First-principles data

compound & space group & method & result \\
\hline
U3VSb5 & P63/mcm & DFT-r2SCAN & N_6d(E$_F$) of U in states/(eV·U atom) 0.19; N_5f(E$_F$) of U in states/(eV·U atom) 0.98; N_3d(E$_F$) of V in states/(eV·V atom) 0.51; N_5s(E$_F$) of Sb in states/(eV·Sb atom) 0.014; N_5p(E$_F$) of Sb in states/(eV·Sb atom) 0.22 \\
MgTi$_2$O$_5$(001) (Cmcm) covered by KF(100) (Fm-3m) & - & r2SCAN+rVV10 & ideal work of separation (W$_{sep}$) 0.761 J/m^2; d$_{min}$ (film–substrate) 2.02 Å; interface dipole -2.61 eV \\
trigonal ordered Mg$_{0.25}$Cd$_{0.75}$S$_{0.75}$Se$_{0.25}$ & P3m1 & HSE03 & lowest zone-centre optic mode frequency (negative when imaginary) 33.93 cm^-1 \\
SrIrSi & P4/nmm & r2SCAN+rVV10 & stiffness matrix element C$_{11}$ 177 GPa; stiffness matrix element C$_{12}$ 55.7 GPa; stiffness matrix element C$_{13}$ 19.3 GPa; stiffness matrix element C$_{33}$ 26.7 GPa; stiffness matrix element C$_{44}$ 26.1 GPa; stiffness matrix element C$_{66}$ 89.5 GPa \\